With DFT (r2SCAN), we obtain for Li4NCl (No. 166) (remark: without LO-TO splitting) an ω_max(Γ) of 626 cm⁻¹.

Calculations on an isolated P impurity in LaIrSi (No. 198) with DFT (r2SCAN) (remark: it replaces Si; with a chemical potential of -1.7 eV for the replaced atom) yield an enthalpy of solution from the pure element of -2.59 eV.

Calculations on BaLaAgS3 (No. 63) (uniaxial strain ε = +3% along [001]) with MACE-MPA-0 (machine-learned potential) yield a lowest ω_opt(Γ) (< 0 if imaginary) of 40.84 cm⁻¹.

Calculations on BaNiIO6 (No. 149) with DFT (r2SCAN) yield a heat of formation of -1.3 eV per atom.

With hybrid DFT (HSE06), we obtain for Na2VO3 (No. 12) a calculated min. direct gap of 3.03 eV.

Calculations on Fe0.35Ni0.3B0.35 metallic glass with DFT (r2SCAN) (remark: a learned potential made the glass; this method failed its lab check) yield a lattice thermal conductivity at 300 K of 0.84 W m-1 K-1.

Calculations on Hf3V11C12 (No. 148) with DFT (r2SCAN) yield a shear modulus μ of 170 GPa and a modulus of elasticity of 411 GPa.

Calculations on β-TeI (scheme: MBD, parts: chains) with the tool for HSE06 with many-body dispersion yield an interchain binding energy (HSE06, no dispersion correction) of -8 meV/Å.

Calculations on the (112) surface of GdZnSn2 (P4/nmm) (ending in Sn over Gd2Zn2Sn2) with DFT (r2SCAN) yield a half the trace of the surface stress tensor (tensile positive) of 1.1 N/m.

With DFT (r2SCAN), we obtain for NpPd2Si2 (No. 139) a largest sphere-integrated spin magnetisation of 3.72 μB.

Calculations on ZrS (No. 189) with DFT (r2SCAN) yield a mass density of 5.160 g/cm3, an average nearest-neighbor distance ⟨dNN⟩ of 2.514 Å, a cell parameter a of 6.337 Å, a cell parameter along the c axis of 3.422 Å and a mean S-site bond distance (CN = 5) of 2.574 Å.

Calculations on DyPtGe (No. 62) with DFT (r2SCAN) yield a DOS(EF) of 0.40 per eV per atom.

Calculations on CsCdInS3 (No. 63) with vdW-DF3-opt2 yield a heat of formation of -0.8 eV per atom.

Calculations on MgCr2SnSe6 (No. 146) with r2SCAN + SOC yield a spin-only magnetisation of 0.32 T.

Calculations on Li5AsO5 (No. 12) with PBEsol+D3(BJ) (remark: doubtful: it includes the strain energy of another functional's geometry) yield a heat of formation of -1.9 eV per atom.

Calculations on Fe4Ga3Ge (No. 123) with DFT (PBEsol) yield an electronic DOS in a window of about ±0.2 eV centered on the Fermi energy of 1.000 states/eV per atom, a spin polarization ratio near the Fermi energy of -53.34 %, a Hill-averaged shear modulus GH of 93.88 GPa, a VRH-averaged elastic modulus E of 243.5 GPa, an elastic stiffness constant C11 of 291.6 GPa and an elastic stiffness constant C12 of 156.7 GPa.

Calculations on Y4SnGe2 (No. 122) with DFT (r2SCAN) yield a shear modulus μ of 41.7 GPa, a modulus of elasticity of 104 GPa, a Poisson's ratio of 0.24, a mass density of 5.63 g/cm3, a bulk modulus B of 67.7 GPa and an elastic anisotropy (universal index) of 0.36.

With DFT (r2SCAN), we obtain for Li2ZnSi (No. 194) a DOS(EF) of 0.090 per eV per atom.

Calculations on GeIr2Se5 (P2/m) with r2SCAN+rVV10 yield an incompressibility of 54 GPa.

With r2SCAN shifted to the HSE06 gap, we obtain for Cs2Rb3OsO6 (No. 12) a n(0) of 2.24, an ε_inf of 5.00, an index of refraction at 589 nm of 1.87, a birefringence Δn at long wavelengths of 0.162, a refractive-index anisotropy at 589 nm of 0.292 and a photon energy at which the direct absorption coefficient reaches 1 μm⁻¹ of 1.35 eV.

Calculations on Pb(OH)At (No. 62) with DFT (r2SCAN) yield a H 1s orbital occupancy per atom of 0.3, a DOS-weighted average of E − E_VBM over occupied H 1s states of -6.39 eV, an At 6p orbital occupancy per atom of 5.3 and a DOS-weighted average of E − E_VBM over occupied At 6p states of -1.17 eV.

Calculations on an O interstitial next to Ge on the Zr site in baddeleyite (ZrO2) with PBE0 yield a (+2/+1) charge transition level above the VBM of 1.28 eV, a (+1/0) charge transition level above the VBM of 1.51 eV, a (0/-2) charge transition level above the VBM of 2.90 eV and a (-2/-4) charge transition level above the VBM of 4.38 eV.

Calculations on a hexagonal WSe2(0001)/chalcopyrite AgAlTe2(103) heterostructure with r2SCAN+rVV10 with HSE06 band edges yield a valence band offset of WSe2 with respect to AgAlTe2 of 0.32 eV and a conduction band offset of WSe2 with respect to AgAlTe2 of -0.23 eV.

Calculations on Ba2La3S6 (No. 12) with r2SCAN+rVV10 yield a visible light transmittance of a 10 nm film of 90 %, a hyperbolic spectral bandwidth Δ(ħω) of 0.00 eV and an average imaginary part of the interband relative permittivity (800–2500 nm) of 0.38.

With DFT (r2SCAN), we obtain for BeAl2S4 (I-4) a V/N of 19 A^3/atom.

Measurements on Lu2O3 (Ia-3) find a shear modulus of 69.31 GPa (Mn2O3 type, polycrystal, 293 K, 96% dense, resonance), a Young's modulus of 204 GPa, a Poisson's ratio of 0.287 (293 K), a density of 9.42 g/cm³ (bcc) and a bulk modulus of 139 GPa (293 K). With DFT (r2SCAN), we obtain for bixbyite Lu2O3 a shear modulus μ of 74.8 GPa, a modulus of elasticity of 195 GPa, a Poisson's ratio of 0.30, a mass density of 9.51 g/cm3, a bulk modulus B of 163 GPa and an elastic anisotropy (universal index) of 0.09.

With SevenNet-0 (machine-learned potential), we obtain for Mg2ZnO3 (No. 9) a V/N of 12 A^3/atom.

With r2SCAN + SOC, we obtain for Rb2Li2ThO4 (C2/m) a valence-band spin splitting of 0.00 meV, a valence-band spin-splitting coefficient α of 0.00 eV Å, a CB spin splitting of 0.00 meV and a spin-splitting coefficient αCB of 0.00 eV Å.

Calculations on RbNpH2Br8 (P-1) with r2SCAN+rVV10 yield a Np spin moment magnitude (with SOC) of 2.16 μB.

Calculations on amorphous As39Se55S6 with r2SCAN+rVV10 (remark: a learned potential made the glass; this method failed its lab check; its conductivities tend to be low) yield a 100 K thermal conductivity by the Allen-Feldman (AF) method of 0.138 W m-1 K-1, a 150 K thermal conductivity by the Allen-Feldman (AF) method of 0.147 W m-1 K-1, a 200 K thermal conductivity by the Allen-Feldman (AF) method of 0.151 W m-1 K-1, a 250 K thermal conductivity by the Allen-Feldman (AF) method of 0.154 W m-1 K-1, a 400 K thermal conductivity by the Allen-Feldman (AF) method of 0.156 W m-1 K-1 and a 500 K thermal conductivity by the Allen-Feldman (AF) method of 0.157 W m-1 K-1.

Calculations on Mg3TaPt12 (114) (No. 123) with RPBE yield an adsorption energy of atomic oxygen at the GGA-RPBE level of -0.58 eV, an adsorption energy of atomic carbon at the GGA-RPBE level of 1.40 eV and a ΔE_C* − ΔE_O* (RPBE) of 1.981 eV.

Calculations on 1T-SnSeS with HSE06 + SOC yield an intrinsic σ/τ at 900 K of 0.0018 ×10¹⁸ per Ω m s.